First-principles data

Task: estimate the r²SCAN+DMFT at 600 K with a fixed double counting result for Fe5SiB2 (I4/mcm) (double counting: fixed, bands: r2scan, kelvin: 600).
Answer: magnetic-ion contribution to the states at the poorer edge of the DMFT gap (0 if there is no gap or a wide band sets it) 0.00 % and DMFT lasting moment m averaged over the Fe sites 0.76 μB

Q: What does PBEsol+DMFT at 600 K with a fixed double counting give for MgRu6Si5 (No. 71)?
A: The magnetic-ion contribution to the states at the poorer edge of the DMFT gap (0 if there is no gap or a wide band sets it) is 0.00 %.

Q: What does r²SCAN+DMFT at 600 K give for Ac2CoN2 (No. 139) (double counting: following, bands: r2scan, kelvin: 600)?
A: The magnetic-ion contribution to the states at the poorer edge of the DMFT gap (0 if there is no gap or a wide band sets it) is 0.00 %.

Task: estimate the r²SCAN+DMFT at 600 K result for Hf5TiN5 (No. 12).
Answer: magnetic-ion contribution to the states at the poorer edge of the DMFT gap (0 if there is no gap or a wide band sets it) 0.00 %

Q: What does r²SCAN+DMFT at 600 K give for NiVO4 (No. 12)?
A: The magnetic-ion contribution to the states at the poorer edge of the DMFT gap (0 if there is no gap or a wide band sets it) is 0.00 %.

Task: estimate the r²SCAN+DMFT at 600 K with a fixed double counting result for Nb4Mn2Be5Si (No. 38) (double counting: fixed, bands: r2scan, kelvin: 600).
Answer: magnetic-ion contribution to the states at the poorer edge of the DMFT gap (0 if there is no gap or a wide band sets it) 0.00 %

Q: What does PBEsol+DMFT at 600 K with a fixed double counting give for LaRhAl (No. 62)?
A: The magnetic-ion contribution to the states at the poorer edge of the DMFT gap (0 if there is no gap or a wide band sets it) is 0.00 %.

Q: What does PBEsol+DMFT at 600 K with a fixed double counting give for LaFe2Ge2 (No. 139) (double counting: fixed, bands: pbesol, kelvin: 600)?
A: The magnetic-ion contribution to the states at the poorer edge of the DMFT gap (0 if there is no gap or a wide band sets it) is 0.00 %.